Simulation summary

Na2InI3 [Immm]; OFR2; unit cell volume 420.7 Å³; number of formula units Z 2; volume per atom 35.06 Å³
Mn2C [Pnnm]; r²SCAN; volume of the unit cell (Z = 2) 63.39 Å³
anatase HfO2 [I41/amd]; PET-OMat-S (machine-learned potential); unit cell volume 169.7 Å³; number of atoms in the cell 12; volume per atom 14.15 Å³
LuMnRh2 [Fm-3m]; r²SCAN; unit cell volume 260.0 Å³; number of formula units Z 4
Ag2Al3 [P-3m1]; PBE; conventional cell volume (5 atoms) 91.17 Å³
KNaO6At2 [R3]; PBEsol; cell volume V (hexagonal axes) 467.9 Å³; number of formula units Z 3
Sr2TiPbO6 [Fm-3m]; MACE-MPA-0 (machine-learned potential); unit cell volume (40 atoms) 555.6 Å³; volume per atom 13.89 Å³
Sc3Bi2Te [I4/mmm]; r²SCAN; cell volume 319.0 Å³; number of atoms in the cell 12